Computed values

Q: What does r2SCAN+rVV10 give for Sm2SiCl2 (P-3m1)?
A: The Sm–Cl nearest-neighbor distance is 2.86 angstrom and the Sm–Si nearest-neighbor distance is 2.91 angstrom.

Q: What does r2SCAN+U give for Tl2CuCo3F12 (P1)?
A: The Co–F nearest-neighbor distance is 1.84 angstrom, the Cu–F nearest-neighbor distance is 1.88 angstrom and the Tl–F nearest-neighbor distance is 2.75 angstrom.

Q: What does r2SCAN give for La2MnAl3 (R-3m)?
A: The Mn–Al nearest-neighbor distance is 2.84 angstrom and the dNN(La–La) is 3.34 angstrom.

Q: What does r2SCAN+rVV10 give for LiSr2PaS5 (Cmc21)?
A: The Li–S nearest-neighbor distance is 2.32 angstrom, the Pa–S nearest-neighbor distance is 2.52 angstrom and the Sr–S nearest-neighbor distance is 2.89 angstrom.

Q: What does r2SCAN+U give for K2NaNpF6 (P2_1/c)?
A: The Na–F nearest-neighbor distance is 2.30 angstrom, the Np–F nearest-neighbor distance is 2.31 angstrom and the K–F nearest-neighbor distance is 2.63 angstrom.

Q: What does r2SCAN give for CeZnSiH (P3m1)?
A: The Zn–H nearest-neighbor distance is 1.84 angstrom, the Zn–Si nearest-neighbor distance is 2.42 angstrom and the Ce–H nearest-neighbor distance is 2.43 angstrom.

Q: What does r2SCAN give for FeOs2Be3 (P6_3/mmc)?
A: The dNN(Be–Be) is 2.15 angstrom, the Fe–Be nearest-neighbor distance is 2.22 angstrom and the Os–Be nearest-neighbor distance is 2.53 angstrom.

Task: estimate the r2SCAN result for MoIrPt2 (Pmm2).
Answer: Ir–Pt nearest-neighbor distance 2.70 angstrom and Mo–Pt nearest-neighbor distance 2.71 angstrom

Q: What does r2SCAN give for Y2Ge3 (Immm)?
A: The dNN(Ge–Ge) is 2.54 angstrom and the Y–Ge nearest-neighbor distance is 3.00 angstrom.

Task: estimate the r2SCAN result for ordered CsBa0.25Ca0.75F3 (Im-3m).
Answer: Ca–F nearest-neighbor distance 2.17 angstrom, Ba–F nearest-neighbor distance 2.48 angstrom and Cs–F nearest-neighbor distance 3.29 angstrom

Task: estimate the r2SCAN result for Fe2Ir9Zn (P4/mmm).
Answer: Fe–Ir nearest-neighbor distance 2.65 angstrom, dNN(Ir–Ir) 2.68 angstrom and Ir–Zn nearest-neighbor distance 2.70 angstrom

Q: What does r2SCAN give for Ca2Au2Pb (P4/mbm)?
A: The dNN(Au–Au) is 2.81 angstrom, the Ca–Au nearest-neighbor distance is 3.01 angstrom and the Au–Pb nearest-neighbor distance is 3.21 angstrom.